formula, symmetry, method, result
C6H5N3OS, P21, hybrid DFT (HSE06), calculated smallest direct gap 3.53 eV; calculated energy gap including spin-orbit interaction 3.50 eV
Bi6TiO8(PO4)2, C2, hybrid DFT (HSE06), calculated smallest direct gap 4.10 eV; calculated energy gap including spin-orbit interaction 3.79 eV; calculated smallest direct gap including spin–orbit coupling (SOC) 3.80 eV
PbZrO4, Cmmm, hybrid DFT (HSE06), calculated smallest direct gap 2.45 eV
Na2SrIrO4, I-4m2, hybrid DFT (HSE06), calculated smallest direct gap 2.45 eV